DFT results

formula; space group; functional; result
PtNi; R3̄m; EAM (force field); "cell volume V (hexagonal axes) 75.93 Å³; number of formula units Z 3"
α-Sr₃P₂O₈; R3̄m; PBE; "cell volume V (hexagonal axes) 509.9 Å³; number of atoms in the cell 39; volume per atom 13.07 Å³"
Sc₂CoSiGe; C2/m; PBEsol; "cell volume V 320.9 Å³; number of atoms in the cell 20; volume per atom 16.04 Å³"
YScSiO5; C2/c; HSE06; "unit-cell volume 795.5 Å³; number of formula units Z 8"